HSE06 hybrid DFT run on glassy O-Zr (33.3 at.% Zr, balance O), Ptᵢ defect (remark: this method failed its lab check; a learned potential made the glass) finished: std. dev. of the +2/0 charge transition level (above VBM, over sites) = 0.45 eV
HSE06 hybrid DFT run on glassy O-Zr-Al (18.2 at.% Zr and 18.2 at.% Al, balance O), Ge_{Al} defect (remark: this method failed its lab check; a learned potential made the glass) finished: std. dev. of the +1/0 charge transition level (above VBM, over sites) = 0.23 eV, std. dev. of the 0/-1 charge transition level (above VBM, over sites) = 0.33 eV, std. dev. of the +1/-1 charge transition level (above VBM, over sites) = 0.25 eV
HSE06 hybrid DFT run on glassy O-Na-Si (22.2 at.% Na and 22.2 at.% Si, balance O), Sb_{Si} defect (remark: this method failed its lab check; a learned potential made the glass; HSE06 spreads holes too much in silica) finished: std. dev. of the +1/0 charge transition level (above VBM, over sites) = 0.36 eV, std. dev. of the 0/-1 charge transition level (above VBM, over sites) = 0.36 eV, std. dev. of the +1/-1 charge transition level (above VBM, over sites) = 0.29 eV
HSE06 hybrid DFT run on glassy Si₃N₄, Rh_{Si} defect (remark: this method failed its lab check in oxides; a learned potential made the glass) finished: std. dev. of the +1/0 charge transition level (above VBM, over sites) = 0.37 eV, std. dev. of the 0/-1 charge transition level (above VBM, over sites) = 0.41 eV, std. dev. of the -1/-2 charge transition level (above VBM, over sites) = 0.71 eV, std. dev. of the -2/-3 charge transition level (above VBM, over sites) = 0.94 eV, std. dev. of the 0/-2 charge transition level (above VBM, over sites) = 0.48 eV